First-principles data

Calculations on C12H9Cl2NO4 [P-1, triclinic] with r2SCAN+rVV10 yield a cell volume V of 588.6 Å³ and a number of atoms in the cell of 56.
With GGA-PBE, we obtain for Rb2PtS2 [Immm, orthorhombic] a volume of the unit cell of 272.5 Å³ and a number of atoms in the cell of 10.
Calculations on KNbO3 [R-3, rhombohedral] with SevenNet-l3i5 (machine-learned potential) yield a conventional cell volume (hexagonal axes, Z = 6) of 476.4 Å³.
Calculations on Fe3NS2 [I-4m2, tetragonal] with r²SCAN yield a volume of the unit cell (Z = 2) of 185.5 Å³ and a volume per atom of 15.46 Å³.
With GGA-PBEsol, we obtain for Ba2Sc8Ir5Cu3 [I4/mmm, tetragonal] a volume of the conventional unit cell (Z = 2) of 721.1 Å³.
Calculations on UIr2Si2 [P4/nmm] with PET-OMat-S (machine-learned potential) (remark: not the ground state) yield a cell volume V of 166.5 Å³, a number of atoms in the cell of 10 and a volume per atom of 16.65 Å³.
Calculations on Pr2Cu2Cd [C2/m, monoclinic] with r²SCAN yield a volume of the conventional unit cell of 468.8 Å³, a number of atoms in the cell of 20 and a volume per atom of 23.44 Å³.
With GGA-PBEsol, we obtain for Na3WO4 [I-42m, tetragonal] a unit cell volume (16 atoms) of 247.4 Å³ and a volume per atom of 15.46 Å³.
Calculations on InGaAlSb3 [P63mc, hexagonal] with r²SCAN yield a unit cell volume of 373.5 Å³ and a number of atoms in the cell of 12.
With mBEEF, we obtain for Ba4RhAg3 [R-3m, rhombohedral] a unit cell volume (hexagonal axes) of 783.4 Å³ and a number of formula units Z of 3.
Calculations on CuAgIn [Cc, monoclinic] with GGA-PBEsol yield a unit cell volume of 201.2 Å³, a number of atoms in the cell of 12 and a volume per atom of 16.76 Å³.
Calculations on Cu3Te2 [R32, rhombohedral] with PET-OMat-S (machine-learned potential) yield a unit-cell volume (hexagonal axes, 15 atoms) of 299.5 Å³.
Calculations on ordered Ga0.4Al0.6P0.8As0.2 [R3m, rhombohedral] with GFN1-xTB (tight binding) yield a unit cell volume (hexagonal axes) of 657.1 Å³ and a number of atoms in the cell of 30.
Calculations on TaMo2 [P4/mmm, tetragonal] with r²SCAN yield a volume of the unit cell (6 atoms) of 97.86 Å³.
With r²SCAN, we obtain for rock-salt NaBr (remark: doubtful: the differences between the cells may be largely numerical noise or rounding) a unit cell volume (Z = 4) of 209.6 Å³ and a volume per atom of 26.20 Å³.
With r²SCAN, we obtain for Sc2Sn7 [Immm, orthorhombic] a volume of the conventional unit cell (36 atoms) of 902.9 Å³.